Calculated properties

When CsHO (Cmc21, no. 36) is calculated with GGA-PBEsol, the unit-cell volume is 210.0 Å³ and the number of atoms in the cell is 12. We ran MACE-MPA-0 (machine-learned potential) on Ag4SrAs2 (R-3m) and found that its unit cell volume (hexagonal axes, Z = 3) is 450.6 Å³ and its volume per atom is 21.46 Å³. When lanthanum tantalate (Cmc21, no. 36) is calculated with r²SCAN, the unit cell volume (24 atoms) is 329.1 Å³. When Mg2Pb2As3P (R3m, no. 160) is calculated with PET-MAD-S 1.6 (machine-learned potential), the unit cell volume (hexagonal axes) is 688.8 Å³ and the number of formula units Z is 3. We ran r²SCAN+rVV10 on HfZrTiPtS8 (P2/m) and found that its volume of the conventional unit cell (12 atoms) is 250.0 Å³. We ran r²SCAN+rVV10 on C20H10Cl6O2 (P-1, no. 2) and found that its unit cell volume is 936.3 Å³ and its number of formula units Z is 2. We ran B3LYP+SOC on MgZn4Se5 (R3m, no. 160) and found that its cell volume (hexagonal axes) is 741.5 Å³ and its number of formula units Z is 3. When KLi2AlF6 (C2/m) is calculated with r²SCAN, the unit-cell volume (Z = 2) is 264.8 Å³. We ran CHGNet 0.3.0 (machine-learned potential) on WAl (Cmmm, no. 65) and found that its cell volume (Z = 2) is 62.84 Å³ and its volume per atom is 15.71 Å³. When TiWN2 (R-3m, no. 166) is calculated with GGA-PBE, the cell volume (hexagonal axes, Z = 3) is 119.0 Å³. When PdCuSn8 (C222, no. 21) is calculated with MACE-MPA-0 (machine-learned potential), the unit cell volume (20 atoms) is 492.9 Å³. We ran r²SCAN+rVV10 on CdIn4As4Se (R3m, no. 160) and found that its unit cell volume (hexagonal axes) is 846.0 Å³ and its number of atoms in the cell is 30.